DFT results

Q: What does HSE06 with spin–orbit coupling give for free carriers (electrons) in Ag$_{2}$CdS$_{3}$SeSi (space group Cm, No. 8)?
A: The absolute Seebeck coefficient S(T = 900 K) at doping level N = 1e+18 cm⁻³ is -439 μV/K, the absolute Seebeck coefficient S(T = 900 K) at doping level N = 1e+19 cm⁻³ is -246 μV/K and the absolute Seebeck coefficient S(T = 900 K) at doping level N = 1e+20 cm⁻³ is -92 μV/K.

Q: What does HSE06 with spin–orbit coupling give for hole transport in Wadsley–Roth Nb$_{12}$O$_{33}$W (remark: The holes are so heavy that they may hop rather than move in bands, which the calculation assumes)?
A: The absolute Seebeck coefficient S(T = 900 K) at doping level N = 1e+18 cm⁻³ is 820 μV/K, the absolute Seebeck coefficient S(T = 900 K) at doping level N = 1e+19 cm⁻³ is 622 μV/K, the absolute Seebeck coefficient S(T = 900 K) at doping level N = 1e+20 cm⁻³ is 424 μV/K and the absolute Seebeck coefficient S(T = 900 K) at doping level N = 1e+21 cm⁻³ is 230 μV/K.

Q: What does HSE06 with spin–orbit coupling give for electrons in RbVO2(SeO4)·3H2O (space group P21)?
A: The absolute Seebeck coefficient S(T = 900 K) at doping level N = 1e+18 cm⁻³ is -797 μV/K, the absolute Seebeck coefficient S(T = 900 K) at doping level N = 1e+19 cm⁻³ is -598 μV/K, the absolute Seebeck coefficient S(T = 900 K) at doping level N = 1e+20 cm⁻³ is -399 μV/K and the absolute Seebeck coefficient S(T = 900 K) at doping level N = 1e+21 cm⁻³ is -195 μV/K.

Task: estimate the HSE06 with spin–orbit coupling result for holes in Zn2VO3(PO4) (space group Cm).
Answer: absolute Seebeck coefficient S(T = 900 K) at doping level N = 1e+18 cm⁻³ 745 μV/K, absolute Seebeck coefficient S(T = 900 K) at doping level N = 1e+19 cm⁻³ 547 μV/K, absolute Seebeck coefficient S(T = 900 K) at doping level N = 1e+20 cm⁻³ 351 μV/K and absolute Seebeck coefficient S(T = 900 K) at doping level N = 1e+21 cm⁻³ 174 μV/K

Q: What does r2SCAN with spin–orbit coupling give for free carriers (electrons) in calcium niobium oxynitride (space group Pmc2$_{1}$, No. 26)?
A: The absolute Seebeck coefficient S(T = 900 K) at doping level N = 1e+18 cm⁻³ is -778 μV/K, the absolute Seebeck coefficient S(T = 900 K) at doping level N = 1e+19 cm⁻³ is -580 μV/K, the absolute Seebeck coefficient S(T = 900 K) at doping level N = 1e+20 cm⁻³ is -382 μV/K and the absolute Seebeck coefficient S(T = 900 K) at doping level N = 1e+21 cm⁻³ is -185 μV/K.

Task: estimate the HSE06 with spin–orbit coupling result for free carriers (electrons) in sodium zinc orthosilicate (space group Pc, No. 7).
Answer: absolute Seebeck coefficient S(T = 900 K) at doping level N = 1e+18 cm⁻³ -530 μV/K, absolute Seebeck coefficient S(T = 900 K) at doping level N = 1e+19 cm⁻³ -334 μV/K and absolute Seebeck coefficient S(T = 900 K) at doping level N = 1e+20 cm⁻³ -152 μV/K

Q: What does r2SCAN with spin–orbit coupling give for hole transport in antifluorite magnesium stannide (remark: The undoped crystal's own electrons and holes change the coefficient by 10 μV/K or more up to 10¹⁹ per cm³ at 300 K, up to 10²⁰ at 600 K and up to 10²⁰ at 900 K, and the second set's often at heavier doping and lower temperature too. Those values, of which some even have their sign reversed, hang on the gap, and on giving electrons and holes the same relaxation time. r2SCAN usually makes a gap too narrow. HSE06 gives these bands a gap of 0.03 eV)?
A: The absolute Seebeck coefficient S(T = 900 K) at doping level N = 1e+18 cm⁻³ is -54 μV/K, the absolute Seebeck coefficient S(T = 900 K) at doping level N = 1e+19 cm⁻³ is -36 μV/K, the absolute Seebeck coefficient S(T = 900 K) at doping level N = 1e+20 cm⁻³ is 105 μV/K and the absolute Seebeck coefficient S(T = 900 K) at doping level N = 1e+21 cm⁻³ is 90 μV/K.

Task: estimate the r2SCAN with spin–orbit coupling result for holes in SiAsS3 (space group C2/m).
Answer: absolute Seebeck coefficient S(T = 900 K) at doping level N = 1e+18 cm⁻³ 737 μV/K, absolute Seebeck coefficient S(T = 900 K) at doping level N = 1e+19 cm⁻³ 538 μV/K, absolute Seebeck coefficient S(T = 900 K) at doping level N = 1e+20 cm⁻³ 340 μV/K and absolute Seebeck coefficient S(T = 900 K) at doping level N = 1e+21 cm⁻³ 147 μV/K

Task: estimate the HSE06 with spin–orbit coupling result for hole transport in lanthanum(III) tungstate (space group C2/c, No. 15) (remark: The holes are so heavy that they may hop rather than move in bands, which the calculation assumes).
Answer: absolute Seebeck coefficient S(T = 900 K) at doping level N = 1e+18 cm⁻³ 832 μV/K, absolute Seebeck coefficient S(T = 900 K) at doping level N = 1e+19 cm⁻³ 633 μV/K, absolute Seebeck coefficient S(T = 900 K) at doping level N = 1e+20 cm⁻³ 435 μV/K and absolute Seebeck coefficient S(T = 900 K) at doping level N = 1e+21 cm⁻³ 238 μV/K

Q: What does r2SCAN with spin–orbit coupling give for hole transport in BiCa$_{2}$O$_{6}$Y (space group R3, No. 146) (remark: The holes are so heavy that they may hop rather than move in bands, which the calculation assumes)?
A: The absolute Seebeck coefficient S(T = 900 K) at doping level N = 1e+18 cm⁻³ is 920 μV/K, the absolute Seebeck coefficient S(T = 900 K) at doping level N = 1e+19 cm⁻³ is 721 μV/K, the absolute Seebeck coefficient S(T = 900 K) at doping level N = 1e+20 cm⁻³ is 523 μV/K and the absolute Seebeck coefficient S(T = 900 K) at doping level N = 1e+21 cm⁻³ is 325 μV/K.

Q: What does r2SCAN with spin–orbit coupling give for free carriers (electrons) in barium antimonate (space group P-31m, No. 162)?
A: The absolute Seebeck coefficient S(T = 900 K) at doping level N = 1e+18 cm⁻³ is -536 μV/K, the absolute Seebeck coefficient S(T = 900 K) at doping level N = 1e+19 cm⁻³ is -339 μV/K and the absolute Seebeck coefficient S(T = 900 K) at doping level N = 1e+20 cm⁻³ is -158 μV/K.

Q: What does r2SCAN with spin–orbit coupling give for hole transport in La$_{4}$N$_{2}$SeTe$_{2}$ (space group C2/m, No. 12) (remark: The undoped crystal's own electrons and holes change the coefficient by 10 μV/K or more up to 10¹⁸ per cm³ at 900 K, and the second set's often at heavier doping and lower temperature too. Those values hang on the gap, and on giving electrons and holes the same relaxation time. r2SCAN usually makes a gap too narrow. HSE06 gives these bands a gap of 1.21 eV)?
A: The absolute Seebeck coefficient S(T = 900 K) at doping level N = 1e+18 cm⁻³ is 335 μV/K, the absolute Seebeck coefficient S(T = 900 K) at doping level N = 1e+19 cm⁻³ is 457 μV/K, the absolute Seebeck coefficient S(T = 900 K) at doping level N = 1e+20 cm⁻³ is 274 μV/K and the absolute Seebeck coefficient S(T = 900 K) at doping level N = 1e+21 cm⁻³ is 117 μV/K.

Q: What does r2SCAN with spin–orbit coupling give for hole transport in Cu$_{2}$LaO$_{2}$S$_{2}$Y (space group P4mm, No. 99)?
A: The absolute Seebeck coefficient S(T = 900 K) at doping level N = 1e+18 cm⁻³ is 754 μV/K, the absolute Seebeck coefficient S(T = 900 K) at doping level N = 1e+19 cm⁻³ is 556 μV/K, the absolute Seebeck coefficient S(T = 900 K) at doping level N = 1e+20 cm⁻³ is 358 μV/K and the absolute Seebeck coefficient S(T = 900 K) at doping level N = 1e+21 cm⁻³ is 170 μV/K.

Q: What does r2SCAN with spin–orbit coupling give for free carriers (electrons) in bismuth oxyselenide (space group C2/c, No. 15) (remark: The undoped crystal's own electrons and holes change the coefficient by 10 μV/K or more up to 10¹⁸ per cm³ at 900 K, and the second set's often at heavier doping and lower temperature too. Those values hang on the gap, and on giving electrons and holes the same relaxation time. r2SCAN usually makes a gap too narrow. HSE06 gives these bands a gap of 1.41 eV)?
A: The absolute Seebeck coefficient S(T = 900 K) at doping level N = 1e+18 cm⁻³ is -563 μV/K, the absolute Seebeck coefficient S(T = 900 K) at doping level N = 1e+19 cm⁻³ is -389 μV/K, the absolute Seebeck coefficient S(T = 900 K) at doping level N = 1e+20 cm⁻³ is -202 μV/K and the absolute Seebeck coefficient S(T = 900 K) at doping level N = 1e+21 cm⁻³ is -71 μV/K.

Task: estimate the HSE06 with spin–orbit coupling result for free carriers (electrons) in O$_{5}$Pb$_{2}$W (space group C2/m, No. 12).
Answer: absolute Seebeck coefficient S(T = 900 K) at doping level N = 1e+18 cm⁻³ -654 μV/K, absolute Seebeck coefficient S(T = 900 K) at doping level N = 1e+19 cm⁻³ -456 μV/K, absolute Seebeck coefficient S(T = 900 K) at doping level N = 1e+20 cm⁻³ -260 μV/K and absolute Seebeck coefficient S(T = 900 K) at doping level N = 1e+21 cm⁻³ -78 μV/K

Q: What does HSE06 with spin–orbit coupling give for free carriers (electrons) in lutetia (space group R-3c, No. 167)?
A: The absolute Seebeck coefficient S(T = 900 K) at doping level N = 1e+18 cm⁻³ is -519 μV/K, the absolute Seebeck coefficient S(T = 900 K) at doping level N = 1e+19 cm⁻³ is -323 μV/K and the absolute Seebeck coefficient S(T = 900 K) at doping level N = 1e+20 cm⁻³ is -144 μV/K.